compound & space group & functional & result \\
\hline
K$_{3}$WOS$_{3}$Cl & Pca2$_{1}$, orthorhombic & r2SCAN+rVV10 shifted to the HSE06 gap & index of refraction for a-polarized light (589 nm) 2.07; index of refraction for b-polarized light (589 nm) 2.11; refractive index for 589 nm light polarised parallel to the c-axis 2.04 \\
ZrWMoO$_{8}$ & R3, rhombohedral & r2SCAN meta-GGA & V$_{zz}$ at the W nucleus 19.6 ×10²¹ V/m²; asymmetry parameter of the electric field gradient at W 0.17; V$_{zz}$ at the Mo nucleus 8.05 ×10²¹ V/m²; asymmetry parameter of the electric field gradient at Mo 0.15; magnitude of the Mo quadrupole coupling constant 4.28 MHz; highest nuclear quadrupole resonance frequency of molybdenum 1.28 MHz \\